{"compound": "NaSrLaBr6", "space_group": "P3", "method": "a photodiode's simulation (drift-diffusion, with HSE06's gap and AMSET on r2SCAN's bands)", "photodiode cut-off frequency [GHz]": 0.359, "bandwidth-efficiency product [GHz]": 0.36, "photocurrent density at saturation [A/cm²]": 35.2, "quantum efficiency at a wavelength of 193 nm [%]": 100}
{"compound": "BiZn2BF4", "space_group": "I-4", "system": "wavelength: 580, thickness: 600, diameter: 10, bias: 0.5, gap: HSE06, bands: semilocal", "method": "a photodiode's simulation (drift-diffusion, with HSE06's gap and AMSET on r2SCAN's bands)", "photodiode cut-off frequency [GHz]": 6.46, "quantum efficiency at a wavelength of 580 nm [%]": 98, "bandwidth-efficiency product [GHz]": 6.34, "photocurrent density at saturation [A/cm²]": 106.6}